Computed values

Compound; Space group; Functional; Remark; Result
SrSn2; R-3m; r2SCAN+rVV10; -; "unit cell volume (hexagonal axes) 306.4 Å³; number of atoms in the cell 9"
Hf3NNb; Pm-3m, no. 221; PET-OMat-S (machine-learned potential); -; "volume of the conventional unit cell (5 atoms) 88.23 Å³; volume per atom 17.65 Å³"
BeMg2Te6Zn3; P3m1, no. 156; PBEsol; -; unit cell volume (12 atoms) 344.1 Å³
MoNTi; F222, no. 22; SevenNet-l3i5 (machine-learned potential); -; unit cell volume (24 atoms) 292.1 Å³
AuCu3-type In3Tm; -; PBEsol+U; -; "unit cell volume 96.37 Å³; number of formula units Z 1"
CrMoB4; P6/mmm; HSE06; doubtful; "unit cell volume 99.36 Å³; number of formula units Z 2"
alpha-PbO2-type germanium oxide; -; WC; -; "volume of the conventional unit cell 113.6 Å³; number of formula units Z 4"
zincblende indium monobismuthide; -; PET-OMat-S (machine-learned potential); -; "cell volume V (Z = 4) 323.3 Å³; volume per atom 40.41 Å³"